{"formula": "glassy (TiO2)0.881(PbO)0.083(Nb2O5)0.036", "xc": "r²SCAN+rVV10", "remark": "a learned potential made the glass", "electronic dielectric constant": 5.57, "total static dielectric constant": 39.1}